Computed values

According to r2SCAN, Pr3Si2S8I in C2/c has a static k value of 12.8.

At the r2SCAN level, Ag3AsO4 in C2/c shows a static k value of 9.6.

According to PBEsol, CsLaS2 in R-3m (+1.6% biaxial strain in the (11-20) plane) has a static k value of 13.9.

At the r2SCAN level, LaBiCu2O2Se2 in P4mm shows a static k value of 50.5.